DFT results

[DFT-r2SCAN] Cd3ZnS2Te2 [R3m], -0.5% biaxial strain in the (0001) plane: energy relative to the unstrained structure = 0.402 meV/atom, half-trace of the in-plane stress tensor (compression negative) = -0.459 GPa
[rev-vdW-DF2] NaSr2Pb2B3N6 [Fmmm, #69]: heat of formation = -0.73 eV atom⁻¹
[PET-OMAD-S (machine-learned potential)] SrSiSn3 [Fmm2, #42]: heat of formation = -0.21 eV atom⁻¹
[DFT-HSE06] ordered KCaAs0.5P0.5 [P-4m2, #115]: calculated energy band gap = 2.06 eV
[DFT-PBEsol] zircon-type LuVO4 (remark: the highest polar mode's): ω_TO(Γ) = 822 cm^-1
[r2SCAN with the coupling to phonons] YCBr [C2/m, #12]: Sommerfeld constant from r2SCAN with any spin-orbit coupling correction included = 2.98 mJ/(mol K²)
[r2SCAN+rVV10] film of GaN(110) [F-43m] on PbI2(0001) [P63mc] [4H polytype]: work of separation W_sep = 0.258 J/m^2, shortest interatomic distance across the interface = 3.22 Å, interface dipole potential = 0.374 eV
[DFT-r2SCAN] Hf2VRh [P4/mmm, #123]: V spin moment magnitude (with SOC) = 2.13 Bohr magnetons
[r2SCAN+rVV10] NaPb2SbBr8 [P2/m, #10]: heat of formation = -1.00 eV atom⁻¹
[DFT-HSE06] Al4B6O15 [R3, #146], B vacancy, Wyckoff site 9b, x = 0.18, y = 0.04, z = 0.31: double donor level (2+/+) above E_v = 0.38 eV, double donor level (2+/+) below E_c = 7.38 eV, donor level (+/0) above E_v = 2.13 eV, donor level (+/0) below E_c = 5.63 eV, acceptor level (0/−) above E_v = 2.54 eV, acceptor level (0/−) below E_c = 5.23 eV
[a dielectric-dependent hybrid + SOC] Sr0.5Pb0.5Ti0.25Ge0.75O3/SrHf0.25Ti0.75O3 on SrHf0.25Ti0.75O3(001): valence band offset (Sr0.5Pb0.5Ti0.25Ge0.75O3 relative to SrHf0.25Ti0.75O3) = 0.620 eV, calculated bandgap of Sr0.5Pb0.5Ti0.25Ge0.75O3 = 3.15 eV, calculated bandgap of SrHf0.25Ti0.75O3 = 3.69 eV
[DFT-r2SCAN] Ce2CuScS5 [Cmc21, #36]: distance to the convex hull = 4 meV/atom, E_coh = 5.43 eV atom⁻¹, density = 4.90 g/cc